Simulation summary

## Zr2NbRh (P4/mmm, tetragonal)
PET-OMAD-S (machine-learned potential) results
unit cell volume (Z = 1): 73.17 Å³
volume per atom: 18.29 Å³

## zinc-blende CdTe (F-43m)
r²SCAN+rVV10 results
unit cell volume: 277.0 Å³
number of formula units Z: 4

## CdAgCu (I4mm)
r2SCAN meta-GGA results
unit cell volume (Z = 2): 97.35 Å³

## Ga2Al2NAs3 (Cm)
GFN1-xTB (tight binding) results
unit cell volume: 315.7 Å³
number of atoms in the cell: 16
volume per atom: 19.73 Å³

## SiGe (Fmmm, orthorhombic)
HSE06 hybrid DFT results
unit cell volume: 361.3 Å³
number of atoms in the cell: 16

## Hf2ZrTiO8 (P2, monoclinic)
SevenNet-l3i5 (machine-learned potential) results
unit cell volume: 164.7 Å³
number of formula units Z: 1

## matlockite-type BiOBr
r²SCANh results
unit cell volume (Z = 2): 130.7 Å³

## PdFePt5 (Cm, monoclinic)
EAM (force field) results
unit cell volume (Z = 2): 200.3 Å³

## SrMg2Hf3N6 (C2/m)
r2SCAN meta-GGA results
unit cell volume (Z = 2): 299.3 Å³
volume per atom: 12.47 Å³

## LiCuZnHfS4 (P222)
DFT-LDA results
unit cell volume (Z = 1): 153.9 Å³
volume per atom: 19.24 Å³

## Mg3MnN3 (P6_3/mmc, hexagonal)
r2SCAN meta-GGA results
unit cell volume (14 atoms): 175.1 Å³

## B3As2Sb (P3m1, trigonal)
PET-OMat-S (machine-learned potential) results
unit cell volume (6 atoms): 92.83 Å³

## ε-GaTe (P-6m2)
PET-OMAD-S+D3(BJ) (machine-learned potential) results
unit cell volume: 222.5 Å³
number of atoms in the cell: 8
volume per atom: 27.82 Å³

## NaCl-type TlI
PET-OMat-S (machine-learned potential) results
unit cell volume (Z = 4): 361.0 Å³

## BeFeF5 (C2/c)
r²SCAN+U results
unit cell volume: 358.4 Å³
number of formula units Z: 4

## AlN (P6_3/mmc, hexagonal)
DFT-LDA results
unit cell volume (4 atoms): 32.96 Å³